DFT results

Q: What does r²SCAN+rVV10 give for the (0001) surface plane of trigonal SbS in P-3m1?
A: The surface energy is 0.15 J/m².

Q: What does r2SCAN give for the (118) surface plane of tetragonal Be<sub>3</sub>SiAs<sub>2</sub>Se<sub>2</sub> in P-4m2?
A: The surface energy is 0.77 J/m².